DFT results

tetragonal Sr2Ni4GaGe3 (space group P-4m2, #115) by r2SCAN → electrons per atom (filled shells, Ni 3d) 8.9, band centre from the Fermi level (filled shells, Ni 3d) -1.86 eV, electrons per atom (filled shells, Ga 4s) 1.4, band centre from the Fermi level (filled shells, Ga 4s) -6.35 eV, electrons per atom (filled shells, Ga 4p) 2.4, band centre from the Fermi level (filled shells, Ga 4p) -2.97 eV
triclinic C12H8CdN2O5 (space group P-1, #2) by r2SCAN+rVV10 → electrons per atom (filled shells, C 2p) 2.6, band centre from the valence band top (filled shells, C 2p) -5.04 eV, electrons per atom (filled shells, O 2p) 4.8, band centre from the valence band top (filled shells, O 2p) -2.91 eV
monoclinic La2RhGa2 (space group C2/m, #12) by r2SCAN → electrons per atom (filled shells, La 5d) 2.0, band centre from the Fermi level (filled shells, La 5d) -2.05 eV, electrons per atom (filled shells, La 4f) 0.2, band centre from the Fermi level (filled shells, La 4f) -1.53 eV, electrons per atom (filled shells, Rh 4d) 8.3, band centre from the Fermi level (filled shells, Rh 4d) -2.57 eV
Sc3RhGa3Sn2 (space group P-62m) by r2SCAN → electrons per atom (filled shells, Ga 4p) 2.3, band centre from the Fermi level (filled shells, Ga 4p) -3.89 eV, electrons per atom (filled shells, Sn 5s) 1.3, band centre from the Fermi level (filled shells, Sn 5s) -8.34 eV, electrons per atom (filled shells, Sn 5p) 3.1, band centre from the Fermi level (filled shells, Sn 5p) -3.27 eV
SrIrSb2 (space group Cmcm) by r2SCAN+rVV10 → electrons per atom (filled shells, Ir 5d) 8.3, band centre from the Fermi level (filled shells, Ir 5d) -3.01 eV, electrons per atom (filled shells, Sb 5s) 1.7, band centre from the Fermi level (filled shells, Sb 5s) -9.99 eV, electrons per atom (filled shells, Sb 5p) 3.7, band centre from the Fermi level (filled shells, Sb 5p) -3.59 eV
orthorhombic ordered Hf0.5Zr0.5Sn2 (space group Amm2, #38) by r2SCAN → electrons per atom (filled shells, Hf 5d) 3.3, band centre from the Fermi level (filled shells, Hf 5d) -2.62 eV, electrons per atom (filled shells, Zr 4d) 3.3, band centre from the Fermi level (filled shells, Zr 4d) -2.40 eV, electrons per atom (filled shells, Sn 5s) 1.4, band centre from the Fermi level (filled shells, Sn 5s) -8.01 eV
rhombohedral BaLaPt2 (space group R-3m, #166) by r2SCAN → electrons per atom (filled shells, Ba 5p) 6.0, band centre from the Fermi level (filled shells, Ba 5p) -13.61 eV, electrons per atom (filled shells, La 5d) 2.0, band centre from the Fermi level (filled shells, La 5d) -3.03 eV, electrons per atom (filled shells, La 4f) 0.2, band centre from the Fermi level (filled shells, La 4f) -2.58 eV
monoclinic Ba2Hf3S8 (space group C2/m, #12) by r2SCAN+rVV10 → electrons per atom (filled shells, Ba 5p) 6.0, band centre from the valence band top (filled shells, Ba 5p) -11.92 eV, electrons per atom (filled shells, Hf 5d) 2.6, electrons per atom (filled shells, S 3p) 4.9, band centre from the valence band top (filled shells, S 3p) -1.94 eV
tetragonal Ti2RhPtCu2Al2 (space group P-4m2, #115) by r2SCAN → electrons per atom (filled shells, Cu 3d) 9.7, band centre from the Fermi level (filled shells, Cu 3d) -3.43 eV, electrons per atom (filled shells, Al 3p) 2.7, band centre from the Fermi level (filled shells, Al 3p) -3.56 eV
hexagonal Mn3Ru3ZnP4 (space group P-6m2, #187) by r2SCAN → electrons per atom (filled shells, Mn 3d) 5.7, band centre from the Fermi level (filled shells, Mn 3d) -2.82 eV, electrons per atom (filled shells, Ru 4d) 7.4, band centre from the Fermi level (filled shells, Ru 4d) -3.19 eV, electrons per atom (filled shells, Zn 3d) 10, band centre from the Fermi level (filled shells, Zn 3d) -7.91 eV
orthorhombic La2YAu2Zn2Si4 (space group Immm, #71) by r2SCAN → electrons per atom (filled shells, Au 5d) 9.6, band centre from the Fermi level (filled shells, Au 5d) -5.37 eV, electrons per atom (filled shells, Zn 3d) 9.9, band centre from the Fermi level (filled shells, Zn 3d) -7.70 eV, electrons per atom (filled shells, Si 3p) 3.3, band centre from the Fermi level (filled shells, Si 3p) -3.20 eV
tetragonal Y8Ge5P (space group I-4, #82) by r2SCAN → electrons per atom (filled shells, Y 4d) 2.0, band centre from the Fermi level (filled shells, Y 4d) -2.55 eV, electrons per atom (filled shells, Ge 4s) 1.4, band centre from the Fermi level (filled shells, Ge 4s) -8.49 eV, electrons per atom (filled shells, Ge 4p) 3.2, band centre from the Fermi level (filled shells, Ge 4p) -2.21 eV
Ir4AgB3 (space group Pmmm) by r2SCAN → electrons per atom (filled shells, Ir 5d) 7.9, band centre from the Fermi level (filled shells, Ir 5d) -3.71 eV, electrons per atom (filled shells, Ag 4d) 9.8, band centre from the Fermi level (filled shells, Ag 4d) -4.41 eV, electrons per atom (filled shells, B 2p) 2.5, band centre from the Fermi level (filled shells, B 2p) -5.26 eV
monoclinic Li2Mn(SO4)2·2H2O (space group P21/c, #14) by r2SCAN+U+rVV10 → electrons per atom (filled shells, O 2p) 5.0, band centre from the valence band top (filled shells, O 2p) -4.23 eV
monoclinic KPb2NpBr8 (space group P2/m, #10) by r2SCAN+U → electrons per atom (filled shells, K 3p) 6.0, band centre from the valence band top (filled shells, K 3p) -12.86 eV, electrons per atom (filled shells, Pb 6s) 2.0, band centre from the valence band top (filled shells, Pb 6s) -7.23 eV, electrons per atom (filled shells, Pb 6p) 1.3, electrons per atom (filled shells, Np 6d) 1.7
tetragonal NiAgZn2 (space group P4/mmm, #123) by r2SCAN → electrons per atom (filled shells, Ni 3d) 9.1, band centre from the Fermi level (filled shells, Ni 3d) -1.93 eV, electrons per atom (filled shells, Ag 4d) 9.9, band centre from the Fermi level (filled shells, Ag 4d) -5.42 eV, electrons per atom (filled shells, Zn 3d) 10, band centre from the Fermi level (filled shells, Zn 3d) -7.63 eV
monoclinic C10H18N2O8Zn (space group P21/c, #14) by r2SCAN+rVV10 → electrons per atom (filled shells, C 2p) 2.6, band centre from the valence band top (filled shells, C 2p) -6.12 eV, electrons per atom (filled shells, O 2p) 4.8, band centre from the valence band top (filled shells, O 2p) -4.57 eV
tetragonal Nb5Ge3 by r2SCAN → electrons per atom (filled shells, Nb 4d) 4.3, band centre from the Fermi level (filled shells, Nb 4d) -2.56 eV, electrons per atom (filled shells, Ge 4s) 1.2, band centre from the Fermi level (filled shells, Ge 4s) -9.86 eV, electrons per atom (filled shells, Ge 4p) 2.8, band centre from the Fermi level (filled shells, Ge 4p) -3.94 eV
Pd3Au2In3 (space group P63/mcm) by r2SCAN → electrons per atom (filled shells, Pd 4d) 9.4, band centre from the Fermi level (filled shells, Pd 4d) -3.12 eV, electrons per atom (filled shells, Au 5d) 9.7, band centre from the Fermi level (filled shells, Au 5d) -4.48 eV, electrons per atom (filled shells, In 5s) 1.2, band centre from the Fermi level (filled shells, In 5s) -5.77 eV
rhombohedral K3La3ZrS8 (space group R-3m, #166) by r2SCAN+rVV10 → electrons per atom (filled shells, S 3p) 4.9, band centre from the valence band top (filled shells, S 3p) -1.21 eV
TlZrS2Cl (space group P21/m) by r2SCAN+rVV10 → electrons per atom (filled shells, Cl 3p) 5.4, band centre from the valence band top (filled shells, Cl 3p) -2.82 eV
monoclinic Sr2AcBiO6 (space group P21/c, #14) by r2SCAN → electrons per atom (filled shells, Bi 6s) 1.0, band centre from the valence band top (filled shells, Bi 6s) -8.02 eV, electrons per atom (filled shells, Bi 6p) 1.2, band centre from the valence band top (filled shells, Bi 6p) -3.45 eV, electrons per atom (filled shells, Ac 6d) 1.2, band centre from the valence band top (filled shells, Ac 6d) -2.02 eV
hexagonal Ba3Cu2Ga4 (space group P-6m2, #187) by r2SCAN → electrons per atom (filled shells, Ga 4p) 2.6, band centre from the Fermi level (filled shells, Ga 4p) -1.97 eV
monoclinic Au4GaSn2Sb (space group P2/m, #10) by r2SCAN → electrons per atom (filled shells, Sn 5s) 1.7, band centre from the Fermi level (filled shells, Sn 5s) -7.01 eV, electrons per atom (filled shells, Sn 5p) 2.5, band centre from the Fermi level (filled shells, Sn 5p) -3.52 eV, electrons per atom (filled shells, Sb 5s) 1.8, band centre from the Fermi level (filled shells, Sb 5s) -9.33 eV
Sc3CuAl3Sn2 (space group P-62m) by r2SCAN → electrons per atom (filled shells, Sn 5s) 1.3, band centre from the Fermi level (filled shells, Sn 5s) -8.19 eV, electrons per atom (filled shells, Sn 5p) 3.1, band centre from the Fermi level (filled shells, Sn 5p) -3.08 eV
ZnGeN2 (space group I-42d) by r2SCAN → electrons per atom (filled shells, N 2p) 4.5, band centre from the valence band top (filled shells, N 2p) -3.23 eV
rhombohedral CsAlH (space group R-3m, #166) by r2SCAN+rVV10 → electrons per atom (filled shells, Cs 5p) 5.9, band centre from the valence band top (filled shells, Cs 5p) -10.34 eV, electrons per atom (filled shells, Al 3p) 2.3, band centre from the valence band top (filled shells, Al 3p) -2.14 eV, electrons per atom (filled shells, H 1s) 1.3, band centre from the valence band top (filled shells, H 1s) -4.61 eV
orthorhombic La2FeRu2 (space group Immm, #71) by r2SCAN → electrons per atom (filled shells, La 5d) 2.2, band centre from the Fermi level (filled shells, La 5d) -2.20 eV, electrons per atom (filled shells, La 4f) 0.2, band centre from the Fermi level (filled shells, La 4f) -1.51 eV, electrons per atom (filled shells, Fe 3d) 6.5, band centre from the Fermi level (filled shells, Fe 3d) -3.07 eV
hexagonal Hf3Zr3NiBi2 (space group P-62m, #189) by r2SCAN → electrons per atom (filled shells, Hf 5d) 3.1, band centre from the Fermi level (filled shells, Hf 5d) -1.79 eV, electrons per atom (filled shells, Zr 4d) 3.2, band centre from the Fermi level (filled shells, Zr 4d) -1.69 eV, electrons per atom (filled shells, Ni 3d) 8.7, band centre from the Fermi level (filled shells, Ni 3d) -2.61 eV
triclinic C9H13N5O3 (space group P-1, #2) by r2SCAN+rVV10 → electrons per atom (filled shells, C 2p) 2.5, band centre from the valence band top (filled shells, C 2p) -5.68 eV, electrons per atom (filled shells, H 1s) 0.6, band centre from the valence band top (filled shells, H 1s) -5.92 eV, electrons per atom (filled shells, O 2p) 4.7, band centre from the valence band top (filled shells, O 2p) -3.27 eV
cubic Pd7Pt (space group Fm-3m, #225) by r2SCAN → electrons per atom (filled shells, Pd 4d) 9.2, band centre from the Fermi level (filled shells, Pd 4d) -2.63 eV, electrons per atom (filled shells, Pt 5d) 8.9, band centre from the Fermi level (filled shells, Pt 5d) -3.00 eV
tetragonal Ir5Pt (space group P4/mmm, #123) by r2SCAN → electrons per atom (filled shells, Ir 5d) 7.8, band centre from the Fermi level (filled shells, Ir 5d) -3.95 eV, electrons per atom (filled shells, Pt 5d) 8.9, band centre from the Fermi level (filled shells, Pt 5d) -4.10 eV